Bi<sub>2</sub>NiInO<sub>6</sub> (Pc, #7)
functional: r²SCAN+U
elastic constant (C11): 215 GPa
elastic constant (C12): 94.8 GPa
elastic constant (C13): 96.1 GPa
elastic constant (C22): 218 GPa
elastic constant (C23): 103 GPa
elastic constant (C33): 199 GPa

Ca3In2As4 (Pnnm), holes
functional: HSE06 with spin–orbit coupling
Seebeck coefficient at 300 K (doping 1e+18 per cm³): 328 μV/K
Seebeck coefficient at 300 K (doping 1e+19 per cm³): 154 μV/K
Seebeck coefficient at 300 K (doping 1e+20 per cm³): 59 μV/K

Ba5TeS4 (C2/m)
functional: r²SCAN with spin–orbit coupling
undoped conductivity over relaxation time (best conducting, 900 K): 7.5e-05 ×10¹⁸ per Ω m s
undoped conductivity over relaxation time (second, 900 K): 4.7e-05 ×10¹⁸ per Ω m s
undoped conductivity over relaxation time (third, 900 K): 4.5e-05 ×10¹⁸ per Ω m s

α-Si3N4 (P31c), Sn on Si's site, site 6c at 0.08 0.51 0
functional: HSE06
remark: further charges may be stable
transition level above valence band (0/-2): 4.52 eV
transition level below conduction band (0/-2): 1.61 eV

MgFe<sub>2</sub>AlN<sub>4</sub> (I-4, #82), double counting: fixed, bands: r2scan, kelvin: 600, wavelength: 5000
functional: r²SCAN+DMFT at 600 K with no U on the anions and a fixed double counting, paramagnetic, from the conductivity under 0.5 eV
plasma energy of the conductivity under 0.5 eV by DMFT: 3.02 eV

InGa<sub>2</sub>Al<sub>2</sub> (P4/mbm, #127)
functional: r2SCAN
width of hyperbolic range: 0.00 eV
mean interband ε2 from 800 to 2500 nm: 94

inverse perovskite Ti<sub>3</sub>InN, dilute-limit Si incorporation
functional: r2SCAN
remark: it replaces In; with a chemical potential of -0.47 eV for the replaced atom
heat of solution from its element: -0.78 eV

NaInTeS (Cc, #9)
functional: r²SCAN+rVV10 shifted to the HSE06 gap
refractive index at long wavelengths: 2.36
electronic permittivity: 5.57
refractive index at 589 nm: 2.57
birefringence at long wavelengths: 0.201
birefringence at 589 nm: 0.225
onset of direct absorption at 1 per μm: 2.55 eV